DFT results

r2SCAN gives W5NiIr6 (Immm, no. 71) a cell volume per atom of 14.5 Å3/atom. r2SCAN+rVV10 gives SrBi (C2/m, no. 12) a zz component of the Sr electric-field-gradient tensor in its principal axis system of 2.59 ×10²¹ V/m², an EFG asymmetry (Sr) of 0.02, a magnitude of e²qQ/h at the Sr site of 19.1 MHz, a highest Sr NQR frequency of 3.18 MHz, a zz component of the Bi electric-field-gradient tensor in its principal axis system of 99.5 ×10²¹ V/m² and an EFG asymmetry (Bi) of 0.09. r2SCAN predicts that LiCa3RuO6 (R-3c, no. 167) has a net magnetization of 0.00 μB per atom. r2SCAN+D3(BJ)-ATM gives Ge at the Al position in TaW6Al (P4/mmm, no. 123) (1 in 4) an electronic density of states near the Fermi level (within about 0.4 eV) of 0.641 states/eV per atom.